Calculated properties

| Formula | Symmetry | Theory | Result |
|---|---|---|---|
| Al2 S1 Se1 Te1 | Cc, No. 9 | hybrid DFT (HSE06) | cell volume 544.8 Å³; number of atoms in the cell 20; volume per atom 27.24 Å³ |
| Li2 Pb1 Pd1 | F-43m, No. 216 | DFT (r2SCAN) | cell volume 271.0 Å³; number of atoms in the cell 16 |
| Hg1 Mn4 Pt1 | Pmc21, No. 26 | DFT (PBE) | cell volume (12 atoms) 183.0 Å³ |
| Cu1 Ge3 Sr1 | I4mm, No. 107 | AM05 | cell volume 194.4 Å³; number of atoms in the cell 10 |
| Au1 Sn1 | P21/m, No. 11 | DFT (r2SCAN) | cell volume 88.41 Å³; number of atoms in the cell 4 |
| Cs4RbKAs2 | P-62m | DFT (r2SCAN) | cell volume 1093 Å³; number of atoms in the cell 24 |
| Al1 F6 La1 | Fm-3m, No. 225 | BEEF-vdW | cell volume (32 atoms) 587.8 Å³ |
| rubidium hexafluoronickelate(IV) (Rb2NiF6) | Fm-3m, No. 225 | DFT (PBEsol) | cell volume 595.1 Å³; number of atoms in the cell 36 |